CaMnO<sub>3</sub> (space group R-3, rhombohedral) by r2SCAN+U => vibrational contribution to the entropy at 50 K 3.5 J/(mol K), vibrational contribution to the entropy at 100 K 16.0 J/(mol K), vibrational contribution to the entropy at 200 K 51.0 J/(mol K), vibrational contribution to the entropy at 298 K 84.0 J/(mol K), vibrational contribution to the entropy at 600 K 158.0 J/(mol K), vibrational contribution to the entropy at 1000 K 218.5 J/(mol K)
Mn<sub>2</sub>Ge<sub>3</sub>O<sub>8</sub> (space group C2/m, monoclinic) by r2SCAN+U => vibrational contribution to the entropy at 50 K 9 J/(mol K), vibrational contribution to the entropy at 100 K 43 J/(mol K), vibrational contribution to the entropy at 200 K 130 J/(mol K), vibrational contribution to the entropy at 298 K 213 J/(mol K), vibrational contribution to the entropy at 600 K 403 J/(mol K), vibrational contribution to the entropy at 1000 K 559 J/(mol K)
BaCaSc<sub>2</sub>F<sub>10</sub> (space group I4/mmm, tetragonal) by DFT (r2SCAN) => vibrational contribution to the entropy at 50 K 21 J/(mol K), vibrational contribution to the entropy at 100 K 80 J/(mol K), vibrational contribution to the entropy at 200 K 214 J/(mol K), vibrational contribution to the entropy at 298 K 325 J/(mol K), vibrational contribution to the entropy at 600 K 547 J/(mol K), vibrational contribution to the entropy at 1000 K 721 J/(mol K)
Mg<sub>2</sub>FeIrO<sub>6</sub> (space group R3, rhombohedral) by r2SCAN+U => vibrational contribution to the entropy at 50 K 6 J/(mol K), vibrational contribution to the entropy at 100 K 29 J/(mol K), vibrational contribution to the entropy at 200 K 98 J/(mol K), vibrational contribution to the entropy at 298 K 165 J/(mol K), vibrational contribution to the entropy at 600 K 314 J/(mol K), vibrational contribution to the entropy at 1000 K 435 J/(mol K)
RbFe<sub>2</sub>Se<sub>3</sub> (space group Cmcm, orthorhombic) by r2SCAN+rVV10 => vibrational contribution to the entropy at 50 K 42.0 J/(mol K), vibrational contribution to the entropy at 100 K 99.0 J/(mol K), vibrational contribution to the entropy at 200 K 181.8 J/(mol K), vibrational contribution to the entropy at 298 K 237.0 J/(mol K), vibrational contribution to the entropy at 600 K 338.4 J/(mol K), vibrational contribution to the entropy at 1000 K 414.0 J/(mol K)
columbite-type MgV<sub>2</sub>O<sub>6</sub> by DFT (r2SCAN) => vibrational contribution to the entropy at 50 K 3.6 J/(mol K), vibrational contribution to the entropy at 100 K 23.4 J/(mol K), vibrational contribution to the entropy at 200 K 81.9 J/(mol K), vibrational contribution to the entropy at 298 K 137.7 J/(mol K), vibrational contribution to the entropy at 600 K 267.3 J/(mol K), vibrational contribution to the entropy at 1000 K 374.4 J/(mol K); vs observed: MgV2O6 (C2/m): standard entropy 160.8 J/(mol K) (298 K)
Ti<sub>6</sub>C<sub>2</sub>N (space group P4<sub>2</sub>/mnm, tetragonal) by DFT (r2SCAN) => vibrational contribution to the entropy at 50 K 3.6 J/(mol K), vibrational contribution to the entropy at 100 K 27.9 J/(mol K), vibrational contribution to the entropy at 200 K 97.2 J/(mol K), vibrational contribution to the entropy at 298 K 158.4 J/(mol K), vibrational contribution to the entropy at 600 K 293.4 J/(mol K), vibrational contribution to the entropy at 1000 K 403.2 J/(mol K)
RbY<sub>3</sub>F<sub>10</sub> (space group Fm-3m, cubic) by DFT (r2SCAN) => vibrational contribution to the entropy at 50 K 25 J/(mol K), vibrational contribution to the entropy at 100 K 92 J/(mol K), vibrational contribution to the entropy at 200 K 238 J/(mol K), vibrational contribution to the entropy at 298 K 353 J/(mol K), vibrational contribution to the entropy at 600 K 578 J/(mol K), vibrational contribution to the entropy at 1000 K 753 J/(mol K)
Ba<sub>2</sub>LaAlTe<sub>5</sub> (space group Cmc2<sub>1</sub>, orthorhombic) by r2SCAN+rVV10 => vibrational contribution to the entropy at 50 K 81.9 J/(mol K), vibrational contribution to the entropy at 100 K 189.0 J/(mol K), vibrational contribution to the entropy at 200 K 326.7 J/(mol K), vibrational contribution to the entropy at 298 K 412.2 J/(mol K), vibrational contribution to the entropy at 600 K 567.0 J/(mol K), vibrational contribution to the entropy at 1000 K 680.4 J/(mol K)
Tl<sub>3</sub>NbSe<sub>4</sub> (space group I-43m, cubic) by r2SCAN+rVV10 => vibrational contribution to the entropy at 50 K 121.6 J/(mol K), vibrational contribution to the entropy at 100 K 221.6 J/(mol K), vibrational contribution to the entropy at 200 K 343.2 J/(mol K), vibrational contribution to the entropy at 298 K 419.2 J/(mol K), vibrational contribution to the entropy at 600 K 556.0 J/(mol K), vibrational contribution to the entropy at 1000 K 657.6 J/(mol K)
NH<sub>3</sub>BH<sub>3</sub> (space group Cmc2<sub>1</sub>, orthorhombic) by r2SCAN+rVV10 => vibrational contribution to the entropy at 50 K 6.4 J/(mol K), vibrational contribution to the entropy at 100 K 22.4 J/(mol K), vibrational contribution to the entropy at 200 K 52.8 J/(mol K), vibrational contribution to the entropy at 298 K 76.8 J/(mol K), vibrational contribution to the entropy at 600 K 138.4 J/(mol K), vibrational contribution to the entropy at 1000 K 203.2 J/(mol K)
LaFeN<sub>2</sub> (space group P3<sub>1</sub>21, trigonal) by DFT (r2SCAN) => vibrational contribution to the entropy at 50 K 6.8 J/(mol K), vibrational contribution to the entropy at 100 K 24.4 J/(mol K), vibrational contribution to the entropy at 200 K 60.4 J/(mol K), vibrational contribution to the entropy at 298 K 90.0 J/(mol K), vibrational contribution to the entropy at 600 K 151.6 J/(mol K), vibrational contribution to the entropy at 1000 K 200.8 J/(mol K)